Computed values

With r2SCAN, we obtain for Ta3Be2 (P4/mbm) a cell volume V (Z = 2) of 140.7 Å³.

Calculations on SrGa2Si2 (I4/mmm) with r2SCAN yield a unit cell volume of 203.9 Å³ and a number of atoms in the cell of 10.

With PBEsol, we obtain for wurtzite MgTe (P63mc) a cell volume (4 atoms) of 133.7 Å³.

With PBEsol, we obtain for BiTlF6 (Fm-3m) a unit cell volume (Z = 4) of 683.8 Å³.

With PBEsol, we obtain for CuPt-ordered InGaAs2 (R3m) a conventional cell volume (hexagonal axes) of 306.3 Å³, a number of formula units Z of 3 and a volume per atom of 25.53 Å³.

Calculations on PdNi5 (C2/m) with PET-OMat-S (machine-learned potential) yield a unit cell volume of 139.6 Å³ and a number of formula units Z of 2.

With PBE, we obtain for ordered NaBr0.5Cl0.5 (R-3m) a unit cell volume (hexagonal axes, 12 atoms) of 303.0 Å³.

Calculations on Ca3Fe3SbSi2O14 (P321) with r2SCAN+U yield a unit cell volume (23 atoms) of 290.3 Å³ and a volume per atom of 12.62 Å³.

Calculations on Cu5SnSb (P4/mmm) with LDA yield a unit-cell volume of 104.3 Å³ and a number of atoms in the cell of 7.

With Stillinger-Weber (force field), we obtain for Cd7S6Se (R3m) a volume of the conventional unit cell (hexagonal axes, 42 atoms) of 1060 Å³.

With MS2, we obtain for rock-salt LaN a unit cell volume (8 atoms) of 147.0 Å³ and a volume per atom of 18.38 Å³.

With PET-OMat-S (machine-learned potential), we obtain for Au3Sb (I4/mmm) a volume of the unit cell of 159.1 Å³ and a number of atoms in the cell of 8.

Calculations on stannite Cu2CdSnTe4 with CHGNet 0.3.0+D3(BJ) (machine-learned potential) yield a unit cell volume (16 atoms) of 475.0 Å³.

With r2SCAN, we obtain for CaRu6P4 (P-6m2) a unit cell volume (11 atoms) of 153.1 Å³.

Calculations on MgZnAl6 (Amm2) with r2SCAN yield a conventional cell volume of 263.5 Å³ and a number of formula units Z of 2.

With r2SCAN, we obtain for CrZn12 (I4/mmm) a unit cell volume (26 atoms) of 377.8 Å³.

With LAK, we obtain for CsRbSnI6 (P4/nmm) a unit cell volume (18 atoms) of 820.8 Å³.

Calculations on WMn2Sn (Fm-3m) with PET-OMat-S (machine-learned potential) yield a volume of the conventional unit cell (16 atoms) of 226.6 Å³.

Calculations on CaNb2O6 (C2/m) with HSEsol yield a cell volume of 241.6 Å³ and a number of formula units Z of 2.

Calculations on Sr2AlO4 (I4/mmm) with HSE12s yield a cell volume V of 177.4 Å³ and a number of atoms in the cell of 14.

With r2SCAN+rVV10, we obtain for Ce2TiO6 (P-3m1) a unit cell volume (Z = 1) of 107.3 Å³ and a volume per atom of 11.92 Å³.

Calculations on SnHgSe2 (P6_3mc) with vdW-DF2 yield a unit cell volume of 291.2 Å³ and a number of atoms in the cell of 8.

With r2SCAN, we obtain for Th2Sb2N (P-3m1) a cell volume of 136.3 Å³ and a number of formula units Z of 1.

With r2SCAN, we obtain for Mg2PdAu (P4/mmm) a cell volume V of 66.36 Å³ and a number of formula units Z of 1.